Calculated properties

r2SCAN meta-GGA predicts that Sr3MoO6 (R-3) has a vibrational entropy (50 K) of 17 J/(mol K), a vibrational entropy (100 K) of 61 J/(mol K), a vibrational entropy (200 K) of 151 J/(mol K), a vibrational entropy (298 K) of 226 J/(mol K), a vibrational entropy (600 K) of 381 J/(mol K) and a vibrational entropy (1000 K) of 503 J/(mol K). r2SCAN+rVV10 gives Rb3Se2S (P-62m) a vibrational entropy (50 K) of 60.0 J/(mol K), a vibrational entropy (100 K) of 134.4 J/(mol K), a vibrational entropy (200 K) of 226.8 J/(mol K), a vibrational entropy (298 K) of 283.8 J/(mol K), a vibrational entropy (600 K) of 387.0 J/(mol K) and a vibrational entropy (1000 K) of 463.2 J/(mol K). r2SCAN+rVV10 gives IrBr3 (C2/m) a vibrational entropy (50 K) of 21.6 J/(mol K), a vibrational entropy (100 K) of 57.2 J/(mol K), a vibrational entropy (200 K) of 112.8 J/(mol K), a vibrational entropy (298 K) of 149.6 J/(mol K), a vibrational entropy (600 K) of 217.6 J/(mol K) and a vibrational entropy (1000 K) of 268.0 J/(mol K). As measured, it has a standard entropy of 127.6 J/(mol K) (298.15 K). r2SCAN meta-GGA gives CaTi4(AsO4)6 (R-3, #148) a vibrational entropy (50 K) of 49 J/(mol K), a vibrational entropy (100 K) of 168 J/(mol K), a vibrational entropy (200 K) of 424 J/(mol K), a vibrational entropy (298 K) of 648 J/(mol K), a vibrational entropy (600 K) of 1148 J/(mol K) and a vibrational entropy (1000 K) of 1564 J/(mol K). r2SCAN meta-GGA predicts that Cs2KRhF6 (Fm-3m) has a vibrational entropy (50 K) of 51 J/(mol K), a vibrational entropy (100 K) of 129 J/(mol K), a vibrational entropy (200 K) of 248 J/(mol K), a vibrational entropy (298 K) of 332 J/(mol K), a vibrational entropy (600 K) of 495 J/(mol K) and a vibrational entropy (1000 K) of 619 J/(mol K). r2SCAN meta-GGA predicts that TiAl3-type TaPd3 has a vibrational entropy (50 K) of 12.8 J/(mol K), a vibrational entropy (100 K) of 48.8 J/(mol K), a vibrational entropy (200 K) of 105.6 J/(mol K), a vibrational entropy (298 K) of 143.2 J/(mol K), a vibrational entropy (600 K) of 211.2 J/(mol K) and a vibrational entropy (1000 K) of 262.0 J/(mol K). r2SCAN meta-GGA predicts that NaScGe2O6 (C2/c, #15) has a vibrational entropy (50 K) of 11 J/(mol K), a vibrational entropy (100 K) of 46 J/(mol K), a vibrational entropy (200 K) of 125 J/(mol K), a vibrational entropy (298 K) of 192 J/(mol K), a vibrational entropy (600 K) of 338 J/(mol K) and a vibrational entropy (1000 K) of 458 J/(mol K). r2SCAN meta-GGA predicts that Y2ZrO5 (Pnma, #62) has a vibrational entropy (50 K) of 5.6 J/(mol K), a vibrational entropy (100 K) of 28.8 J/(mol K), a vibrational entropy (200 K) of 92.0 J/(mol K), a vibrational entropy (298 K) of 148.0 J/(mol K), a vibrational entropy (600 K) of 270.4 J/(mol K) and a vibrational entropy (1000 K) of 368.0 J/(mol K). r2SCAN+U gives Ca2NiMnO6 (P312, #149) a vibrational entropy (50 K) of 7 J/(mol K), a vibrational entropy (100 K) of 32 J/(mol K), a vibrational entropy (200 K) of 100 J/(mol K), a vibrational entropy (298 K) of 165 J/(mol K), a vibrational entropy (600 K) of 312 J/(mol K) and a vibrational entropy (1000 K) of 433 J/(mol K). r2SCAN+rVV10 gives AgCrP2Se6 (C2, #5) a vibrational entropy (50 K) of 54 J/(mol K), a vibrational entropy (100 K) of 138 J/(mol K), a vibrational entropy (200 K) of 265 J/(mol K), a vibrational entropy (298 K) of 352 J/(mol K), a vibrational entropy (600 K) of 518 J/(mol K) and a vibrational entropy (1000 K) of 643 J/(mol K). r2SCAN+U predicts that CaMnRuO6 (P312) has a vibrational entropy (50 K) of 9.9 J/(mol K), a vibrational entropy (100 K) of 38.7 J/(mol K), a vibrational entropy (200 K) of 106.2 J/(mol K), a vibrational entropy (298 K) of 167.4 J/(mol K), a vibrational entropy (600 K) of 301.5 J/(mol K) and a vibrational entropy (1000 K) of 410.4 J/(mol K). r2SCAN meta-GGA gives AgSi2BO6 (C2/c) a vibrational entropy (50 K) of 18 J/(mol K), a vibrational entropy (100 K) of 48 J/(mol K), a vibrational entropy (200 K) of 107 J/(mol K), a vibrational entropy (298 K) of 159 J/(mol K), a vibrational entropy (600 K) of 287 J/(mol K) and a vibrational entropy (1000 K) of 401 J/(mol K). r2SCAN meta-GGA gives LaRhSbO6 (P312, #149) a vibrational entropy (50 K) of 14.4 J/(mol K), a vibrational entropy (100 K) of 47.7 J/(mol K), a vibrational entropy (200 K) of 117.9 J/(mol K), a vibrational entropy (298 K) of 179.1 J/(mol K), a vibrational entropy (600 K) of 313.2 J/(mol K) and a vibrational entropy (1000 K) of 422.1 J/(mol K). r2SCAN meta-GGA gives Rh2Sn (Pnma) a vibrational entropy (50 K) of 11.1 J/(mol K), a vibrational entropy (100 K) of 37.8 J/(mol K), a vibrational entropy (200 K) of 79.8 J/(mol K), a vibrational entropy (298 K) of 107.7 J/(mol K), a vibrational entropy (600 K) of 158.7 J/(mol K) and a vibrational entropy (1000 K) of 196.8 J/(mol K). r2SCAN meta-GGA predicts that Mg3CdS4 (P-43m, #215) has a vibrational entropy (50 K) of 23.2 J/(mol K), a vibrational entropy (100 K) of 68.0 J/(mol K), a vibrational entropy (200 K) of 156.0 J/(mol K), a vibrational entropy (298 K) of 222.4 J/(mol K), a vibrational entropy (600 K) of 353.6 J/(mol K) and a vibrational entropy (1000 K) of 453.6 J/(mol K). r2SCAN meta-GGA predicts that half-Heusler ScNiBi (F-43m, #216) has a vibrational entropy (50 K) of 9.9 J/(mol K), a vibrational entropy (100 K) of 33.9 J/(mol K), a vibrational entropy (200 K) of 74.4 J/(mol K), a vibrational entropy (298 K) of 102.0 J/(mol K), a vibrational entropy (600 K) of 152.7 J/(mol K) and a vibrational entropy (1000 K) of 190.8 J/(mol K).